crystal; space group; method; result
Cs₂AgCl; R3m, no. 160; MACE-MPA-0 (machine-learned potential); unit cell volume (hexagonal axes, 12 atoms) 600.1 Å³
CuSnF₆; P1̄, no. 2; DFT (PBEsol); "volume of the unit cell 107.2 Å³; number of formula units Z 1"
Cs2SnBrClI4; I4mm; DFT-LDA; "unit cell volume 642.4 Å³; number of atoms in the cell 18"
TiPd₇; Fm3̄m, no. 225; HISS; unit cell volume (Z = 4) 473.7 Å³
BaAl2B2O7; R32; SevenNet-0+D3(BJ) (machine-learned potential); "volume of the unit cell (hexagonal axes, Z = 3) 543.9 Å³; volume per atom 15.11 Å³"
YGa3; Pm-3m; PET-OMAD-S (machine-learned potential); "unit cell volume (Z = 1) 74.54 Å³; volume per atom 18.64 Å³"
Rb₂CsKAg₄Te₄; C2/m, no. 12; PET-OMat-S (machine-learned potential); volume of the conventional unit cell (24 atoms) 869.7 Å³
wurtzite AlN; P63mc; PET-MAD-S 1.6+D3(BJ) (machine-learned potential); "unit cell volume 41.21 Å³; number of atoms in the cell 4"
NaFeP; P4/nmm; DFT (r2SCAN); "cell volume V 94.16 Å³; number of formula units Z 2"
HgSc₂SeTe₃; P1, no. 1; DFT-LDA; "unit cell volume 223.4 Å³; number of formula units Z 1; volume per atom 31.92 Å³"
MgHgSe₂; Pna2₁, no. 33; DFT (PBEsol); "cell volume 439.2 Å³; number of formula units Z 4"
fluorite-type FeSi₂; -; MACE-MPA-0 (machine-learned potential); "volume of the conventional unit cell 157.1 Å³; number of formula units Z 4"
MgZn₃O₄; Pm3̄m, no. 221; WC; "unit-cell volume 77.16 Å³; number of atoms in the cell 8; volume per atom 9.645 Å³"
Cr₆CoNi; P6̄m2, no. 187; MEAM (force field); unit cell volume (Z = 1) 94.31 Å³
BaMn(CO₃)₂; P6₃/m, no. 176; r2SCAN+rVV10; "conventional cell volume 255.4 Å³; number of atoms in the cell 20"
Bi₄Co₃MnO₁₂; P4mm, no. 99; DFT (r2SCAN); unit cell volume (20 atoms) 257.2 Å³
NaAgIn2S4; I-4; DFT (r2SCAN); "cell volume V (16 atoms) 410.2 Å³; volume per atom 25.64 Å³"
PbTiGeO₅; C2/c, no. 15; DFT (PBEsol); "cell volume V (Z = 4) 413.4 Å³; volume per atom 12.92 Å³"
Si₂Se₃; P6₃/mmc, no. 194; r2SCAN+rVV10; "unit cell volume 208.3 Å³; number of formula units Z 2"
B2 AlRu; Pm-3m; PET-MAD-S 1.6 (machine-learned potential); cell volume V (2 atoms) 26.48 Å³
FrAu₂CuSe₂; C2/m, no. 12; DFT (r2SCAN); unit cell volume (12 atoms) 388.4 Å³
CuMoF₆; R3̄, no. 148; DFT (PBEsol); "conventional cell volume (hexagonal axes) 313.3 Å³; number of formula units Z 3"
TlSe-type InGaSe2; I4/mcm; DFT-LDA; "unit-cell volume 381.1 Å³; number of formula units Z 4"
KYbBr₃; Pm3̄m, no. 221; r2SCAN+SOC; "unit cell volume (5 atoms) 175.3 Å³; volume per atom 35.06 Å³"